Computed values

MnAl2 (space group Cmcm), (131) surface, ending in MnAl2 over MnAl2 | r2SCAN | outward shift δz of outer Al atoms with respect to mid-slab 0.13 Å | outward shift δz of outer Mn atoms with respect to mid-slab -0.03 Å
Au3MgPd4(114) slab (space group I4/mmm, #139), top layer Au3MgPd4, then Au3MgPd4 | r2SCAN | outward shift δz of outer Pd atoms with respect to mid-slab -0.03 Å | outward shift δz of outer Au atoms with respect to mid-slab 0.03 Å | outward shift δz of outer Mg atoms with respect to mid-slab -0.02 Å
AsFMgSr(101) slab (space group P4/nmm, #129), top layer As, then MgF | r2SCAN | outward shift δz of outer As atoms with respect to mid-slab 0.05 Å
Na2CO3 (space group C2/m), (101) surface, ending in NaCO2 over O | r2SCAN | outward shift δz of outer Na atoms with respect to mid-slab -0.24 Å | outward shift δz of outer C atoms with respect to mid-slab -0.08 Å | outward shift δz of outer O atoms with respect to mid-slab -0.19 Å
parakeldyshite (Na2O7Si2Zr), (110) slab, top layer O, then Na | r2SCAN | outward shift δz of outer O atoms with respect to mid-slab -0.06 Å